Simulation summary

C2H5N4Cl (space group P2_1) by r²SCAN+rVV10 → ΔE(VB1–VB2) 0.00 eV
In1 Rh1 Ru1 Ti1 (space group F-43m) by SevenNet-0 (machine-learned potential) → bulk modulus B 186 GPa
Ag2 Be1 S4 Sn1 (001) (space group I-42m), terminated by a half layer of Ag, with 2 S beneath, from the bulk band edges by DFT (r2SCAN) → E_vac − E_CBM 4.0 eV
Ba4 Mg1 N6 Si2 (space group Fddd) by DFT (r2SCAN) → high-frequency dielectric constant 5.43, ionic dielectric constant ε_ion 16.4, refractive index n 2.33, birefringence 0.084, normal-incidence reflectance below the band gap 0.160, clamped-ion polarisability 32.6 Å³ per formula unit
Na1 Np1 O5 Ti1 (space group C2/c) by hybrid DFT (HSE06) → theoretical smallest direct gap 2.87 eV
As1 Co2 In1 P1 (space group Fmm2), using the MgCo2AsP cell parameters by hybrid DFT (HSE06) → near-Fermi-level density of states (DOS, window half-width ≈ 0.2 eV) 0.441 states/eV per atom
Br3 In1 (space group R-3), selenium dopant on a bromine site (SeBr) by r²SCAN+rVV10 with HSE06 band edges → (3+/+) defect level above the top of the valence band 0.61 eV, (3+/+) defect level below the bottom of the conduction band 3.20 eV, (+/0) defect level above the top of the valence band 1.21 eV, (+/0) defect level below the bottom of the conduction band 2.59 eV, (0/-) defect level above the top of the valence band 2.06 eV, (0/-) defect level below the bottom of the conduction band 1.75 eV
Na2BiInO4 (space group P2/m) by DFT (r2SCAN) → hull distance 81 meV per atom, cohesion energy 3.87 eV/atom, ρ 6.56 g/cc, heat of formation with spin-orbit effects included -1.538 eV/atom
Mn1 Ni2 O8 Pt1 (space group P2/m), T/K = 600 by r²SCAN+U → median mean free path (MFP) of heat-conducting phonons 17 nm, thermal-conductivity-weighted median phonon group velocity 3.3 km/s, τ_median of heat-conducting phonons 4.8 ps
Ga5 Mg1 Pd6 (space group Cmmm) by DFT (r2SCAN) → DOS(EF) 0.33 per eV per atom
Cu1 La1 O3 (space group Ama2), T/K = 300 by DFT (r2SCAN) → grain-interior phonon thermal conductivity parallel to a at 100 nm grain size 7.1 W/(m·K), b-axis κph within one 100 nm crystallite 4.7 W/(m·K), phonon thermal conductivity in the c direction inside one 100 nm grain 4.3 W/(m·K)
Cr1 Nd1 S3 (space group Pnma), T/K = 300 by DFT (r2SCAN) → grain-interior phonon thermal conductivity parallel to a at 100 nm grain size 2.1 W/(m·K), b-axis κph within one 100 nm crystallite 5.6 W/(m·K), phonon thermal conductivity in the c direction inside one 100 nm grain 2.3 W/(m·K)